Computed values

| formula | space group | theory | direct optical absorption coefficient α at λ = 589 nm [per μm] | ideal PCE at 0.5 μm absorber thickness (direct transitions only) [%] |
|---|---|---|---|---|
| Br$_6$Rb$_2$Tc | Fm-3m, No. 225 | r²SCAN+rVV10 shifted to the HSE06 gap | 0.00 | 6.1 |